Computed values

With r2SCAN meta-GGA, we obtain for tetragonal La$_2$IrGa$_{10}$ [I4/mmm, No. 139] an electronic density of states N(E$_F$) with SO coupling of 0.29 per eV per atom. Calculations on the (10$\bar{1}$0) surface plane of hexagonal Y$_5$Si$_3$ [P6$_3$/mcm, No. 193] (Y termination above Y and Si and, on the other side, YSi termination above Y) with r2SCAN meta-GGA yield a γ$_{avg}$ of 1.39 J/m^2 and an average isotropic surface stress (positive = tensile) of 0.9 N/m. Calculations on cubic Sc$_2$CoGa [Fm$\bar{3}$m, No. 225] with r2SCAN meta-GGA (remark: not the ground state; doubtful: it includes the strain energy of another functional's geometry) yield an E$_f$ of -0.5 eV/atom. With r²SCAN+SOC, we obtain for electrons in Sn2GeF6 [P-1] a 900 K Seebeck coefficient when doped to 1e+18 carriers per cubic centimeter of -684 μV K⁻¹, a 900 K Seebeck coefficient when doped to 1e+19 carriers per cubic centimeter of -486 μV K⁻¹, a 900 K Seebeck coefficient when doped to 1e+20 carriers per cubic centimeter of -291 μV K⁻¹ and a 900 K Seebeck coefficient when doped to 1e+21 carriers per cubic centimeter of -112 μV K⁻¹.